{"compound": "L12 LaPb3", "method": "GGA-PBE", "unit cell volume [Å³]": 123.4, "number of formula units Z": 1, "volume per atom [Å³]": 30.84}
{"compound": "Ba3Ca", "space_group": "Fm-3m", "method": "GGA-PBEsol", "unit-cell volume [Å³]": 846.8, "number of formula units Z": 4}
{"compound": "zinc-blende CdS", "space_group": "F-43m", "method": "GGA-PBEsol", "cell volume V [Å³]": 198.5, "number of atoms in the cell": 8, "volume per atom [Å³]": 24.81}
{"compound": "Al3CuRh2", "space_group": "P4/mmm", "method": "r²SCAN", "unit cell volume [Å³]": 78.71, "number of atoms in the cell": 6, "volume per atom [Å³]": 13.12}
{"compound": "AgCu2Pt", "space_group": "P2/m", "method": "BLYP", "unit cell volume [Å³]": 62.11, "number of formula units Z": 1}
{"compound": "GePdPtSi", "space_group": "Pmn21", "method": "GGA-PBEsol", "cell volume V [Å³]": 123.1, "number of formula units Z": 2}
{"compound": "C6H2Cl2O4", "space_group": "P21/c", "method": "r²SCAN+D3(BJ)", "cell volume V [Å³]": 339.9, "number of formula units Z": 2, "volume per atom [Å³]": 12.14}
{"compound": "CdGa15As15Po", "space_group": "Cm", "method": "r²SCANh", "conventional cell volume [Å³]": 1498, "number of formula units Z": 2}